With r²SCAN+rVV10, under hydrostatic pressure, we obtain for NaCl-type AgI a bulk modulus under hydrostatic pressure of 43 GPa. Calculations on Cs3RhF6 in Fm-3m with r²SCAN, under hydrostatic pressure yield a bulk modulus under hydrostatic pressure of 36 GPa.